DFT results

crystal  system  method  total magnetic moment per atom [Bohr magnetons per atom]
C1b RhMnSb(110)  4.2 Å thick film  HSE06  1.44